DFT results

DFT-r2SCAN run on fluorite CaF2 finished: density = 3.22 g/cm^3, energy relative to competing phases = -1359 meV atom⁻¹, cohesive energy (E_coh) = 5.53 eV atom⁻¹ [experiment: density 3.18 g/cm³ (CaF2 type), cohesive energy 1548 kJ/mol (298 K, enthalpy of atomization at 25 C)]
r2SCAN with HSE06 band edges run on Si2(CN2)N2 [Aea2, No. 41], titanium substituting for carbon (TiC) finished: ε(2+/1+) − Ev = 0.01 eV, Ec − ε(2+/1+) = 5.76 eV, ε(1+/0) − Ev = 1.64 eV, Ec − ε(1+/0) = 4.14 eV, ε(0/1−) − Ev = 4.25 eV, Ec − ε(0/1−) = 1.52 eV
DFT-r2SCAN run on TiMnFe2Ir2Al2 [C2, No. 5] finished: elastic stiffness C46 = -0.1 GPa
DFT-r2SCAN run on ordered Mg0.5Zn0.5Se0.75Te0.25 [Pm, No. 6] finished: lowest zone-center optical phonon frequency (negative if imaginary) = 49.57 1/cm
DFT-HSE06 run on Cs2ZnCl4 [Pnma, No. 62], (100) surface, terminated by Cs over 2 Cl, Cl, Zn and Cs, from the bulk band edges finished: valence band maximum below the vacuum level = 7.7 eV
r2SCAN+rVV10 run on K2CoS2 [Ibam, No. 72] finished: per-axis rms displacement of K atoms from equilibrium at 298 K = 0.145 Å, per-axis rms displacement of Co atoms from equilibrium at 298 K = 0.117 Å, per-axis rms displacement of S atoms from equilibrium at 298 K = 0.129 Å
WC run on CaRhAs [P2_13, No. 198] finished: formation energy from the elements = -0.8 eV atom⁻¹
r2SCAN+rVV10 run on P31c Ge3N4(10-10) on P-3m1 CaZn2As2(10-11) finished: work per unit area to separate the interface into two free surfaces = 1.60 J/m², shortest distance across the interface = 1.89 Å, interfacial dipole = 0.506 eV
DFT-r2SCAN run on SrLa2PtO6 [P21/c] finished: oxygen 2p occupation number per atom = 4.9, normalized first moment of the occupied O 2p projected density of states about the VBM = -2.70 eV
spin-polarised G0W0@HSE06 (with PBEsol+U's spin-orbit coupling added) run on Li3FeO3 [Pnma, No. 62] finished: exchange splitting of the conduction band minimum from G0W0 on top of HSE06 including spin-orbit coupling = 0.00 eV, Eg (HSE06+G0W0+SOC) = 5.65 eV, separation between the CBM and the lowest empty d state in spin-orbit-corrected one-shot GW starting from HSE06 = 0.00 eV
DFT-r2SCAN run on W68Ta21Si11 metallic glass (remark: a learned potential made the glass) finished: density = 16.758 g/cm^3, average CN = 12.62, average bond distance = 2.878 Å, formation energy per atom = 0.218 eV atom⁻¹
PBEsol+DMFT at 600 K with J = 0.73 eV and a fixed double counting run on Cr3Ga [Pm-3n, No. 223], j: 0.73, double counting: fixed, bands: pbesol, kelvin: 600 finished: magnetic-ion share of the DMFT DOS at the gap edge where that share is smaller (0 if gapless or if a wide band sets the gap) = 0.00 %